First-principles data

crystal; symmetry; functional; calculated band gap [eV]
SrHfBr6; No. 12; HSE; 4.11